First-principles data

Task: estimate the r²SCAN result for orthorhombic FeCoB₂ [Pmc2₁].
Answer: unit cell volume 62.32 Å³, number of formula units Z 2 and volume per atom 7.790 Å³

Task: estimate the PBEsol result for tetragonal Ti₁₂CuNi₃ [I4/mmm].
Answer: unit cell volume (Z = 2) 474.7 Å³ and volume per atom 14.83 Å³

Task: estimate the HISS result for trigonal Ti₅TaN₆ [P3̄m1].
Answer: unit cell volume (Z = 1) 113.1 Å³ and volume per atom 9.422 Å³

Q: What does r²SCAN+rVV10 give for trigonal MgZnBeTe₃ [P3₁]?
A: The unit cell volume (54 atoms) is 1494 Å³.

Q: What does PBE+U give for orthorhombic Pb₄Hf₂V₂O₁₃ [Imm2]?
A: The unit cell volume (Z = 2) is 592.6 Å³.

Task: estimate the r²SCAN+rVV10 result for orthorhombic KAuO₂ (potassium aurate) [Cmcm].
Answer: unit cell volume 289.4 Å³ and number of formula units Z 4

Task: estimate the r²SCAN result for tetragonal FeRh₄Al₅ [P4/mmm].
Answer: unit cell volume 128.4 Å³ and number of formula units Z 1

Task: estimate the PBEsol result for rhombohedral TiSiC₂ [R3m].
Answer: unit cell volume (hexagonal axes) 555.4 Å³ and number of atoms in the cell 48

Q: What does PBEsol give for cubic K₂AgTlF₆ [Fm3̄m]?
A: The unit cell volume (40 atoms) is 718.4 Å³ and the volume per atom is 17.96 Å³.

Task: estimate the r²SCAN result for monoclinic Ba₂CePaN₄ [P2/m].
Answer: unit cell volume (Z = 1) 147.5 Å³

Q: What does MS0 give for tetragonal BaPtZn₂Sn [I4mm]?
A: The unit cell volume is 229.6 Å³ and the number of atoms in the cell is 10.

Q: What does EAM (force field) give for cubic TiNi₂Al [Fm3̄m]?
A: The unit cell volume (Z = 4) is 222.7 Å³.

Q: What does PET-MAD-S 1.6 (machine-learned potential) give for In6P5As [C222]?
A: The unit cell volume (24 atoms) is 627.7 Å³.

Q: What does r²SCAN+U give for tetragonal Sr₂MnF₆ [P4₂/mnm]?
A: The unit cell volume is 308.0 Å³, the number of atoms in the cell is 18 and the volume per atom is 17.11 Å³.

Task: estimate the N12 result for trigonal Hg₅MgS₃Se₃ [P3m1].
Answer: unit cell volume 323.8 Å³ and number of atoms in the cell 12

Task: estimate the r²SCAN+rVV10 result for rhombohedral ZnGa₄As₄S [R3m].
Answer: unit cell volume (hexagonal axes) 658.5 Å³, number of formula units Z 3 and volume per atom 21.95 Å³